Formula  Symmetry  Functional  Remark  Result
Rb3As2  C2/c  r2SCAN+rVV10  -  net magnetic moment 1.0 μB per formula unit
V2TaNbO8  C222  r2SCAN meta-GGA  another spin order may be lower  magnetic moment 3.96 μB per formula unit
sodium tricyanomethanide  P-1  r2SCAN meta-GGA  -  total magnetic moment 0.00 μB per formula unit
La6CoPd2  P-62m  r2SCAN meta-GGA  -  magnetic moment 0.00 μB per formula unit
Cu2MoSe4  I-42m  r2SCAN+rVV10  -  total magnetic moment per formula unit 0.00 μB
CoAgCu6  Pmm2  HSE06 hybrid DFT  -  net magnetic moment 0.00 μB per formula unit
MnSe  Fm-3m  DFT (PBE)  other calculations of this phase find no net moment  net magnetic moment 4.63 μB per formula unit
CaRuVO6  P-31c  r2SCAN meta-GGA  -  net magnetic moment 0.00 μB per formula unit
CoCuAl  Pmmm  r2SCAN meta-GGA  another spin order may be lower  magnetic moment 1.68 μB per formula unit
Li2BeGeO4  Pmn2_1  r2SCAN meta-GGA  -  magnetic moment per formula unit 0.00 μB
RaGa2Cl8  P422  optB86b-vdW  -  net moment per formula unit 0.00 μB
MnAgCu2  R-3m  OFR2  -  magnetic moment 0.00 μB/formula unit